DFT results

Q: What does Boltzmann equation in r²SCAN+rVV10, with Bi's mass set to 74.9 give for BiInSe3 (space group R3m) (temperature: 300, grain: 20, mass of: Bi, mass: 74.9)?
A: The share of the lattice thermal conductivity that is tunnelling between modes at 300 K by the Boltzmann equation in r2SCAN, with one element's mass changed is 12.13 %, the share of the heat-carrying phonons' scattering that is by four-phonon collisions at 300 K by the Boltzmann equation in r2SCAN, with one element's mass changed is 13.0 %, the free path beyond which half of the heat is carried at 300 K by the Boltzmann equation in r2SCAN, with one element's mass changed is 12.2 nm, the lattice thermal conductivity along a at 300 K by the Boltzmann equation in r2SCAN, with one element's mass changed is 1.35 W/(m K), the lattice thermal conductivity along b at 300 K by the Boltzmann equation in r2SCAN, with one element's mass changed is 1.35 W/(m K) and the lattice thermal conductivity along c at 300 K by the Boltzmann equation in r2SCAN, with one element's mass changed is 0.54 W/(m K).

Task: estimate the Boltzmann equation in r²SCAN, with K's mass set to 220 result for orthorhombic K2SiN2 (space group Ibam) (temperature: 300, mass of: K, mass: 220.0).
Answer: share of the lattice thermal conductivity that is tunnelling between modes at 300 K by the Boltzmann equation in r2SCAN, with one element's mass changed 1.62 %, share of the heat-carrying phonons' scattering that is by four-phonon collisions at 300 K by the Boltzmann equation in r2SCAN, with one element's mass changed 11.3 %, free path beyond which half of the heat is carried at 300 K by the Boltzmann equation in r2SCAN, with one element's mass changed 26.9 nm, lattice thermal conductivity along a at 300 K by the Boltzmann equation in r2SCAN, with one element's mass changed 0.79 W/(m K), lattice thermal conductivity along b at 300 K by the Boltzmann equation in r2SCAN, with one element's mass changed 0.61 W/(m K) and lattice thermal conductivity along c at 300 K by the Boltzmann equation in r2SCAN, with one element's mass changed 29.95 W/(m K)

Task: estimate the Boltzmann equation in r²SCAN, with Y's mass set to 138.9 result for orthorhombic Y2TiO5 (temperature: 300, mass of: Y, mass: 138.9).
Answer: share of the lattice thermal conductivity that is tunnelling between modes at 300 K by the Boltzmann equation in r2SCAN, with one element's mass changed 7.18 %, share of the heat-carrying phonons' scattering that is by four-phonon collisions at 300 K by the Boltzmann equation in r2SCAN, with one element's mass changed 2.9 %, free path beyond which half of the heat is carried at 300 K by the Boltzmann equation in r2SCAN, with one element's mass changed 71.9 nm, lattice thermal conductivity along a at 300 K by the Boltzmann equation in r2SCAN, with one element's mass changed 5.74 W/(m K), lattice thermal conductivity along b at 300 K by the Boltzmann equation in r2SCAN, with one element's mass changed 9.95 W/(m K) and lattice thermal conductivity along c at 300 K by the Boltzmann equation in r2SCAN, with one element's mass changed 6.39 W/(m K)

Q: What does Boltzmann equation in r²SCAN, with S's mass set to 79 give for tetragonal CuBe2GaS4 (space group I-42m) (temperature: 300, mass of: S, mass: 79.0)?
A: The share of the lattice thermal conductivity that is tunnelling between modes at 300 K by the Boltzmann equation in r2SCAN, with one element's mass changed is 0.62 %, the share of the heat-carrying phonons' scattering that is by four-phonon collisions at 300 K by the Boltzmann equation in r2SCAN, with one element's mass changed is 7.7 %, the free path beyond which half of the heat is carried at 300 K by the Boltzmann equation in r2SCAN, with one element's mass changed is 202.2 nm, the lattice thermal conductivity along a at 300 K by the Boltzmann equation in r2SCAN, with one element's mass changed is 21.76 W/(m K), the lattice thermal conductivity along b at 300 K by the Boltzmann equation in r2SCAN, with one element's mass changed is 21.76 W/(m K) and the lattice thermal conductivity along c at 300 K by the Boltzmann equation in r2SCAN, with one element's mass changed is 19.25 W/(m K).

Q: What does Boltzmann equation in r²SCAN, with Mg's mass set to 65.4 give for zinc-blende magnesium selenide (space group F-43m) (temperature: 300, mass of: Mg, mass: 65.4)?
A: The share of the lattice thermal conductivity that is tunnelling between modes at 300 K by the Boltzmann equation in r2SCAN, with one element's mass changed is 0.82 %, the share of the heat-carrying phonons' scattering that is by four-phonon collisions at 300 K by the Boltzmann equation in r2SCAN, with one element's mass changed is 13.5 %, the free path beyond which half of the heat is carried at 300 K by the Boltzmann equation in r2SCAN, with one element's mass changed is 59.1 nm, the lattice thermal conductivity along a at 300 K by the Boltzmann equation in r2SCAN, with one element's mass changed is 17.87 W/(m K), the lattice thermal conductivity along b at 300 K by the Boltzmann equation in r2SCAN, with one element's mass changed is 17.87 W/(m K) and the lattice thermal conductivity along c at 300 K by the Boltzmann equation in r2SCAN, with one element's mass changed is 17.87 W/(m K).

Task: estimate the Boltzmann equation in r²SCAN, with S's mass set to 79 result for orthorhombic Dy2TeS2 (space group Immm) (temperature: 300, mass of: S, mass: 79.0).
Answer: share of the lattice thermal conductivity that is tunnelling between modes at 300 K by the Boltzmann equation in r2SCAN, with one element's mass changed 2.25 %, share of the heat-carrying phonons' scattering that is by four-phonon collisions at 300 K by the Boltzmann equation in r2SCAN, with one element's mass changed 21.7 %, free path beyond which half of the heat is carried at 300 K by the Boltzmann equation in r2SCAN, with one element's mass changed 16.7 nm, lattice thermal conductivity along a at 300 K by the Boltzmann equation in r2SCAN, with one element's mass changed 4.29 W/(m K), lattice thermal conductivity along b at 300 K by the Boltzmann equation in r2SCAN, with one element's mass changed 4.08 W/(m K) and lattice thermal conductivity along c at 300 K by the Boltzmann equation in r2SCAN, with one element's mass changed 2.14 W/(m K)